formula	space group	method	calculated band gap [eV]
ThGeSe	I4/mmm	HSE06 hybrid DFT	0.00